According to PET-OMAD-S (machine-learned potential), TiMo3 (P4/mmm) has a lowest optical phonon at the zone centre (negative if imaginary) of 179.4 cm⁻¹, a mean linear thermal expansion coefficient at 300 K of 6.272 10⁻⁶/K, a thermal expansion coefficient across the c axis at 300 K of 6.701 10⁻⁶/K, a thermal expansion coefficient along the c axis at 300 K of 5.416 10⁻⁶/K, a mean Grüneisen parameter at 300 K of 1.589 and a heat capacity at constant pressure at 300 K of 93.16 J/(mol K).
At the PBEsol level, BeCdSi2As4 (I-4) shows a lowest optical phonon at the zone centre (negative if imaginary) of 70.67 cm⁻¹, a mean linear thermal expansion coefficient at 300 K of 5.120 10⁻⁶/K, a mean Grüneisen parameter at 300 K of 0.663, a heat capacity at constant pressure at 300 K of 174.96 J/(mol K) and an entropy at 298.15 K of 226.16 J/(mol K).
At the PBEsol level, Ga2AlSbAs2 (Cm) shows a lowest optical phonon at the zone centre (negative if imaginary) of 62.79 cm⁻¹, a mean linear thermal expansion coefficient at 300 K of 4.987 10⁻⁶/K, a mean Grüneisen parameter at 300 K of 0.610, a heat capacity at constant pressure at 300 K of 138.90 J/(mol K) and an entropy at 298.15 K of 201.90 J/(mol K).
At the PET-OMAD-S (machine-learned potential) level, TiTaAl2 (Cmmm) shows a lowest optical phonon at the zone centre (negative if imaginary) of 112.3 cm⁻¹, a mean linear thermal expansion coefficient at 300 K of 8.049 10⁻⁶/K, a mean Grüneisen parameter at 300 K of 1.355, a heat capacity at constant pressure at 300 K of 90.72 J/(mol K) and an entropy at 298.15 K of 105.28 J/(mol K).
At the PET-OMAD-S (machine-learned potential) level, MgNiP (P4/nmm) shows a lowest optical phonon at the zone centre (negative if imaginary) of 128.4 cm⁻¹, a mean linear thermal expansion coefficient at 300 K of 15.84 10⁻⁶/K, a thermal expansion coefficient across the c axis at 300 K of 13.66 10⁻⁶/K, a thermal expansion coefficient along the c axis at 300 K of 20.19 10⁻⁶/K, a mean Grüneisen parameter at 300 K of 1.856 and a heat capacity at constant pressure at 300 K of 69.48 J/(mol K).
At the r2SCAN level, CaCdO2 (R-3m) shows a lowest optical phonon at the zone centre (negative if imaginary) of 136.2 cm⁻¹, a mean linear thermal expansion coefficient at 300 K of 11.09 10⁻⁶/K, a thermal expansion coefficient across the c axis at 300 K of 10.35 10⁻⁶/K, a thermal expansion coefficient along the c axis at 300 K of 12.57 10⁻⁶/K, a mean Grüneisen parameter at 300 K of 1.649 and a heat capacity at constant pressure at 300 K of 86.96 J/(mol K).
At the PBEsol level, calcium diantimonide (CaSb2) (Cmcm) shows a lowest optical phonon at the zone centre (negative if imaginary) of 43.38 cm⁻¹, a mean linear thermal expansion coefficient at 300 K of 21.93 10⁻⁶/K, a mean Grüneisen parameter at 300 K of 2.009, a heat capacity at constant pressure at 300 K of 76.29 J/(mol K) and an entropy at 298.15 K of 131.37 J/(mol K).
At the PET-OMAD-S (machine-learned potential) level, GaAl5As6 (Pmm2) shows a lowest optical phonon at the zone centre (negative if imaginary) of 57.37 cm⁻¹, a mean linear thermal expansion coefficient at 300 K of 3.751 10⁻⁶/K, a mean Grüneisen parameter at 300 K of 0.463, a heat capacity at constant pressure at 300 K of 268.6 J/(mol K) and an entropy at 298.15 K of 353.8 J/(mol K).